Task: estimate the r²SCAN result for the (0001) Ag1 C1 Ti2 surface (P-3m1).
Answer: adsorption energy of whole H2O in r2SCAN -0.28 eV